Computed values

r2SCAN+D3(BJ) run on triclinic C10Br22 (P-1), -1.6% biaxial strain in the (100) plane finished: a = 6.594 angstrom, b-axis lattice constant = 6.564 angstrom, lattice parameter c = 19.56 angstrom, mass per unit volume = 3.967 g/cm^3, ⟨dNN⟩ = 1.798 angstrom, shortest C–neighbor distance in the first coordination shell = 1.339 angstrom
r2SCAN+SOC run on tetragonal TiMo2CN2 (I4mm) finished: formation energy per atom = -0.68 eV atom⁻¹
DFT-r2SCAN run on cubic Ca2TiO4 (Fd-3m) finished: cell volume per atom = 13.4 Å^3/atom
DFT-r2SCAN run on (101)-oriented tetragonal CaPd2Ge2 surface (I4/mmm), a half layer of Ca termination above Pd finished: workfunction = 3.36 eV
DFT-r2SCAN run on (1-20)-oriented triclinic Lu4Zr3O12 surface (P-1) finished: surface formation energy = 1.15 J m⁻²
DFT-r2SCAN run on orthorhombic Y3Mn2Ge7 (Cmmm) finished: mean Bader charge on yttrium atoms = 1.68 e, mean Bader charge on manganese atoms = 0.09 e, mean Bader charge on germanium atoms = -0.75 e
r2SCAN+rVV10 run on triclinic C32H30Ag2N4O8 (P-1) finished: nearest-neighbour O–H distance = 0.98 angstrom, nearest-neighbour C–H distance = 1.08 angstrom, nearest-neighbour C–O distance = 1.26 angstrom, nearest-neighbour C–N distance = 1.34 angstrom, shortest C–C bond length = 1.37 angstrom, nearest-neighbour Ag–N distance = 2.13 angstrom
DFT-HSE06 run on trigonal Cs3Rb2KAs2 (P3m1) finished: calculated smallest direct gap = 0.74 eV, bandgap calculated with spin–orbit coupling (SOC) = 0.47 eV